DFT results

Q: What does r²SCAN give for tetragonal Y₂Ge₃N₄ (P-4m2, No. 115)?
A: The atomic volume is 15.1 Å³/atom.

Task: estimate the r²SCAN result for orthorhombic Sr₂LaNbN₄ (Pmn2₁, No. 31) (at 300 K).
Answer: cutoff frequency for 50% of the phonon heat transport in 100 nm grains 61 cm⁻¹ and cutoff frequency for 90% of the phonon heat transport in 100 nm grains 148 cm⁻¹

Q: What does r²SCAN give for tetragonal Rh₄Ga₃Ge (P4/mmm, No. 123)?
A: The average interband ε₂ between 800 and 2500 nm is 26.

Task: estimate the HSE result for cubic Au₃In (Pm-3m, No. 221) (on the lattice of Pd3In).
Answer: calculated energy gap 0.00 eV

Q: What does r2SCAN+rVV10 give for monoclinic K₂TaCl₄F₂ (C2/m, No. 12)?
A: The conduction-band effective mass along b is 6.8 m₀ and the electron effective mass along a is 10 m₀.

Task: estimate the r²SCAN result for tetragonal Ru₂Zn₂P (P4/mbm, No. 127).
Answer: ε1 at 633 nm 11 and imaginary dielectric function ε2(633 nm) 16

Task: estimate the r²SCAN result for hexagonal CsBa(CO₃)F (P-6m2, No. 187).
Answer: atomic volume 19.8 Å³/atom

Q: What does r2SCAN+rVV10 give for Si-B-O-N glass (cation ratio Si:B = 51:49, N/(N+O) = 0.26) (remark: a learned potential made the glass)?
A: The harmonic heat capacity at 100 K is 0.266 J/(g K), the harmonic heat capacity at 150 K is 0.420 J/(g K), the harmonic heat capacity at 200 K is 0.558 J/(g K), the harmonic heat capacity at 250 K is 0.680 J/(g K), the harmonic heat capacity at 300 K is 0.785 J/(g K) and the harmonic heat capacity at 400 K is 0.954 J/(g K).